Calculated properties

MACE-MPA-0 (machine-learned potential) run on YIrFeB2 (I-4m2) finished: cell volume (Z = 2) = 134.1 Å³
r²SCAN+rVV10 run on Gd2SnSe2I4 (P-3m1, no. 164) finished: cell volume = 330.5 Å³, number of atoms in the cell = 9
HSE run on YbBiO4 (I41/a) finished: cell volume (24 atoms) = 306.2 Å³
MS0 run on BaCaTe4 (P4/nbm, no. 125) finished: cell volume = 426.5 Å³, number of formula units Z = 2
r²SCAN run on Mg2Cd4Te3Se3 (P1, no. 1) finished: cell volume (Z = 1) = 373.9 Å³
PET-OMat-S (machine-learned potential) run on Mg2HgZnSe3S (Cm, no. 8) finished: cell volume = 415.3 Å³, number of formula units Z = 2
DFT-LDA run on CaBa3 (Pm-3m, no. 221) finished: cell volume = 197.4 Å³, number of formula units Z = 1
MS-PBEl run on Ca4MgTe3S2 (Imm2) finished: cell volume (20 atoms) = 571.8 Å³
rev-vdW-DF2 run on ZrTaNbWS8 (Cm, no. 8) finished: cell volume = 471.9 Å³, number of formula units Z = 2
GGA-PBEsol run on Y3Al5Si (P-62m) finished: cell volume = 183.1 Å³, number of formula units Z = 1
r²SCAN+rVV10 run on RbNaI2 (R-3m) finished: cell volume (hexagonal axes) = 481.1 Å³, number of atoms in the cell = 12
r²SCAN run on antifluorite K2O (Fm-3m) finished: cell volume = 257.8 Å³, number of formula units Z = 4, volume per atom = 21.48 Å³
GGA-PBE run on GeO2 (R32, no. 155) finished: cell volume (hexagonal axes) = 524.2 Å³, number of formula units Z = 9
GGA-PBEsol run on AuGeAs (R3m, no. 160) finished: cell volume (hexagonal axes) = 214.3 Å³, number of atoms in the cell = 9
r²SCAN run on FeCoNi2Rh3Zn3 (R3m, no. 160) finished: cell volume (hexagonal axes) = 378.0 Å³, number of atoms in the cell = 30
GGA-PBEsol run on Y2TaNbO8 (C2, no. 5) finished: cell volume = 291.0 Å³, number of atoms in the cell = 24, volume per atom = 12.12 Å³